First-principles data

We ran r2SCAN meta-GGA on Sr<sub>3</sub>Zn<sub>4</sub> (Immm, #71) and found that its unscreened plasma energy of free electrons is 4.06 eV, its least unscreened plasma energy over polarisations is 3.37 eV, its lowest plasmon is 10.04 eV, its plasmonic quality −ε1/ε2 at 633 nm is 1.3, its sunlight absorbed by an opaque piece is 30 % and its daylight through a 10 nm film is 45 %.

When RaS<sub>2</sub> (C2/c, #15) is calculated with HISS, the calculated smallest direct gap is 3.430 eV, the shear modulus (Hill average) is 13.81 GPa, the Young's modulus (Hill average) is 36.79 GPa, the Poisson's ratio (Hill average) is 0.332, the longitudinal speed of sound in a polycrystal is 3.294 km/s and the transverse speed of sound in a polycrystal is 1.652 km/s.

When SrSbO<sub>2</sub>I (Cmcm, #63) is calculated with r2SCAN meta-GGA, the electrons per atom (filled shells, I 5p) is 5.7 and the band centre from the valence band top (filled shells, I 5p) is -1.79 eV.

We ran r2SCAN meta-GGA on Pt<sub>12</sub>In<sub>3</sub>Sn (P4/mmm, #123) and found that its plasma frequency is 3.52 eV, its rms Fermi velocity is 3.23 ×10⁵ m/s, its resistivity times mean free path is 14.1 ×10⁻¹⁶ Ω m², its lowest plasma frequency is 3.11 eV, its highest plasma frequency is 3.70 eV and its resistivity times mean free path along best axis is 12.8 ×10⁻¹⁶ Ω m².

We ran r2SCAN meta-GGA on a (10-1) slab of Nb<sub>3</sub>S<sub>5</sub> (P1, #1) (top layer 5 S, then 5 Nb, 5 S and Nb) and found that its work function is 6.1 eV.

We ran r2SCAN meta-GGA on Mg<sub>2</sub>Pt<sub>4</sub>AlSi<sub>3</sub> (P-4m2, #115) and found that its reflectance (450 nm) is 50 %, its reflectance (550 nm) is 54 %, its reflectance (633 nm) is 54 % and its reflectance (650 nm) is 56 %.

We ran r2SCAN meta-GGA on GeO2 (C2) and found that its elastic constant (C11) is 50.8 GPa, its elastic constant (C12) is 13.9 GPa, its elastic constant (C13) is 16.8 GPa, its elastic constant (C22) is 58.7 GPa, its elastic constant (C23) is 9.2 GPa and its elastic constant (C33) is 74.6 GPa.

When CaMg<sub>6</sub>VO<sub>8</sub> (P4/mmm, #123) is calculated with r2SCAN+U, the largest spin moment within a sphere is 2.22 μB.

We ran r2SCAN meta-GGA on Na3NpZr2S6 (C2/m) and found that its net magnetic moment is 0.0 μB/atom.

When a (010) slab of NbSe<sub>5</sub> (Cmcm, #63) (top layer 2 Se, then Se) is calculated with r2SCAN+rVV10, the work function is 4.4 eV.

We ran PBEsol+DMFT on CrIr2Zn (P4/mmm) and found that its largest lasting moment of a d shell in the paramagnet is 0.404 μB, its largest instantaneous moment of a d shell is 2.032 μB and its mass enhancement of the quasiparticles is 1.236.

We ran SevenNet-l3i5 (machine-learned potential) on GaAl<sub>3</sub>Sb<sub>3</sub>As (Pmm2, #25) (biaxial ε<sub>∥</sub> = +1.5%, (100) plane) (remark: without LO-TO splitting) and found that its highest zone-center phonon frequency is 291 cm-1.

When Nb<sub>2</sub>V<sub>6</sub>SiGe<sub>3</sub> (C2, #5) is calculated with DFT (PBEsol), the volume is 14 Å³/atom.

We ran r2SCAN meta-GGA on CaDy<sub>16</sub>ZrSe<sub>9</sub>S<sub>18</sub> (P1, #1) and found that its formation energy is -2.3 eV/atom.

We ran r2SCAN+U on Mn<sub>12</sub>O<sub>5</sub>F<sub>19</sub> (P1, #1) and found that its mean Bader charge (Mn) is 1.77 e, its mean Bader charge (O) is -1.18 e and its mean Bader charge (F) is -0.81 e.

When trigonal MgBe<sub>2</sub>N<sub>2</sub>(0001) with a cubic InAs(111)A overlayer is calculated with r2SCAN+rVV10, the work of separation is 0.51 J/m², the shortest distance across is 2.73 Å and the interface dipole is 0.73 eV.

We ran r2SCAN meta-GGA on BaAg<sub>2</sub>InGa (Imm2, #44) and found that its interband ε2 (3 eV) is 7.2 and its interband ε2 (5 eV) is 4.7.

When CdScPS (R3m, #160) is calculated with RPA@r2SCAN, the formation energy is -1.0 eV/atom.

When rhombohedral Sb (R-3m) is calculated with vdW-DF3-opt2, the lowest optical phonon at the zone centre (negative if imaginary) is 103.0 cm⁻¹.

We ran PET-OMAD-S+D3(BJ) (machine-learned potential) on Cd<sub>5</sub>Se<sub>2</sub>Te<sub>3</sub> (R3m, #160) and found that its mean lattice thermal conductivity at 300 K is 2.559 W/(m K), its lattice thermal conductivity across the c axis at 300 K is 2.652 W/(m K), its lattice thermal conductivity along the c axis at 300 K is 2.373 W/(m K) and its mean lattice thermal conductivity at 300 K with a single isotope of each element is 2.586 W/(m K).

We ran r2SCAN meta-GGA on La5RhGe2 (Pbam) and found that its shear modulus is 21.6 GPa, its Young's modulus is 57.0 GPa, its Poisson ratio is 0.32, its density is 6.69 g/cm³, its hydrostatic bulk modulus is 50.0 GPa and its universal anisotropy index is 0.68.

We ran HSE06 hybrid DFT on PbHg<sub>2</sub>STe<sub>2</sub> (P3m1, #156) (remark: doubtful: it includes the strain energy of another functional's geometry) and found that its formation energy is -0.3 eV/atom.

When NaLi<sub>5</sub>Ga<sub>7</sub>AlSb<sub>2</sub>Te<sub>12</sub> (P1, #1) is calculated with r2SCAN meta-GGA, the bulk modulus is 31 GPa.

We ran r2SCAN+rVV10 on K<sub>2</sub>LiTiAs<sub>2</sub> (Ibam, #72) and found that its electrons per atom (filled shells, As 4p) is 4.5 and its band centre from the valence band top (filled shells, As 4p) is -2.11 eV.

When Cs<sub>2</sub>MgPu<sub>2</sub>Se<sub>6</sub> (C2/m, #12) is calculated with HSE06 hybrid DFT, the calculated band gap is 1.3 eV.

When CaNiF<sub>5</sub> (P2<sub>1</sub>/c, #14) is calculated with r2SCAN+U, the electron mass (along b) is 4.8 m_e and the electron mass (along a) is 26 m_e.

We ran r2SCAN meta-GGA on Ti(AsO<sub>4</sub>)F (C2/c, #15) (evaluated at temperature T = 600 K) and found that its cubic forces at classical thermal displacements percent of harmonic is 22, its four phonon percent of heat carrying phonons scattering is 21 and its tunnelling percent of conductivity is 29.

When Ta6Fe5Co (Immm) is calculated with r2SCAN with spin–orbit coupling, the orbital moments (spins along c, Co) is 0.089 μB and the orbital moments (spins along b, Co) is 0.088 μB.

We ran r2SCAN meta-GGA on La<sub>2</sub>WO<sub>6</sub> (P2<sub>1</sub>2<sub>1</sub>2<sub>1</sub>, #19) and found that its mean Bader basin volume (La) is 18.7 Å³, its mean Bader basin volume (W) is 9.0 Å³ and its mean Bader basin volume (O) is 14.7 Å³.

When Ba<sub>3</sub>YBi<sub>2</sub>O<sub>9</sub> (P-3m1, #164) is calculated with r2SCAN meta-GGA, the interband ε2 (0.5 eV) is 0.00, the interband ε2 (0.75 eV) is 0.00, the interband ε2 (1 eV) is 0.00, the interband ε2 (1.25 eV) is 0.02, the interband ε2 (1.5 eV) is 0.86 and the interband ε2 (2 eV) is 1.3.

When Al<sub>5</sub>N<sub>2</sub>PSbAs (Cm, #8) is calculated with PET-MAD-S 1.6 (machine-learned potential), the volume is 17 Å³/atom.

When C2H9N4Te4P (Cc) (at 2.5 GPa) is calculated with rVV10, the hole mass (harmonic mean over directions) is 0.686 m_e.